DFT results

At the DFT (r2SCAN) level, RbPbCl3 in I4/mcm, No. 140 shows a total energy with respect to the R-3c structure of -0.86 meV per atom.